crystal & functional & remark & valence band offset (VBO, barrier for holes from the semiconductor into the insulator) [eV] \\
\hline
4H-SiC covered by a-TiZnO$_3$ & r2SCAN with hybrid band edges & a learned potential made the glass & 1.922 \\